compound  space group  method  result
Ti2Fe7  Fmmm  PET-OMat-S (machine-learned potential)  conventional cell volume 445.9 Å³; number of atoms in the cell 36
Ca2PdPt5Al4  Cmmm, orthorhombic  r²SCAN  unit-cell volume 423.3 Å³; number of atoms in the cell 24
Na4ZnAsP  R3m, rhombohedral  PBEsol+U  cell volume (hexagonal axes) 536.4 Å³; number of atoms in the cell 21
LiPt  P-6m2, hexagonal  r²SCAN  unit cell volume 27.49 Å³; number of formula units Z 1
Pt4NiCu3  P4/mmm, tetragonal  rVV10  unit cell volume 113.0 Å³; number of atoms in the cell 8
NbRu2IrO8  Imm2, orthorhombic  GGA-PBEsol  unit cell volume 258.3 Å³; number of formula units Z 2
Cu3Au-type PdCu3  -  r²SCAN  cell volume 49.53 Å³; number of formula units Z 1
Rb2CuVS4  Fddd, orthorhombic  r²SCAN  unit-cell volume (Z = 8) 1721 Å³
LaAuAlGa2  Imm2, orthorhombic  r²SCAN  conventional cell volume 205.3 Å³; number of atoms in the cell 10
TaMo3N4  P-3m1, trigonal  GGA-PBEsol  unit cell volume 80.01 Å³; number of formula units Z 1; volume per atom 10.00 Å³
YNbSe4  C2/c, monoclinic  r²SCAN  unit cell volume (Z = 4) 598.2 Å³
BaPdZn2  R3m, rhombohedral  r²SCAN  cell volume (hexagonal axes) 291.7 Å³; number of formula units Z 3